With LDA, we obtain for Hg2 S1 Se1 in Cm a unit cell volume of 422.6 Å³, a number of formula units Z of 4 and a volume per atom of 26.41 Å³.
With vdW-DF2, we obtain for AuSe (gold monoselenide) in C2/m a unit cell volume (Z = 4) of 226.3 Å³.
With r2SCAN, we obtain for LiVO3 (lithium metavanadate) in P21/c a unit cell volume of 466.4 Å³ and a number of atoms in the cell of 40.
With HSEsol, we obtain for In2 Se3 Zr1 in P21/m a unit cell volume (12 atoms) of 320.6 Å³.
Calculations on Ba1 Bi2 Hg1 Sr1 in Ima2 with PBEsol yield a unit cell volume of 734.2 Å³, a number of formula units Z of 4 and a volume per atom of 36.71 Å³.
With r2SCAN, we obtain for CaNi35Zn22Ge6 in Cmmm a unit cell volume of 1505 Å³ and a number of formula units Z of 2.
With r2SCAN+D3(BJ), we obtain for Br2 Cd1 I2 Pb1 in C2/m a unit cell volume (12 atoms) of 433.2 Å³.
Calculations on Al3 Cu1 Ge2 La3 in P-62m with PET-MAD-S 1.6 (machine-learned potential) yield a unit cell volume (Z = 1) of 204.0 Å³ and a volume per atom of 22.66 Å³.
With rigid-ion Morse (force field), we obtain for Ba1 Ca1 O6 Ti2 in P4/mmm a unit cell volume of 121.1 Å³ and a number of formula units Z of 1.
With PBEsol, we obtain for Ca1 H6 Ir1 Na1 in P4/nmm a unit cell volume of 186.4 Å³ and a number of atoms in the cell of 18.
Calculations on As1 Cd1 Cs2 K2 P1 in R3m with SevenNet-l3i5 (machine-learned potential) yield a unit cell volume (hexagonal axes) of 915.7 Å³, a number of formula units Z of 3 and a volume per atom of 43.61 Å³.
Calculations on CuSn in P6/mmm with MACE-MPA-0 (machine-learned potential) yield a unit cell volume (Z = 3) of 119.2 Å³.